The (150) surface of NbMnB3 (space group Cmcm) was studied in DFT (r2SCAN) (remark: on (150), O next to Mn, H to B and Mn), where its energy barrier for H2O dissociation from the molecularly adsorbed state (r²SCAN) equals 0.52 eV, its dissociative chemisorption energy of H2O with fragments on neighbouring sites at the r²SCAN level equals -1.56 eV and its transition-state (TS) energy for H2O splitting at the r2SCAN level equals -0.227 eV.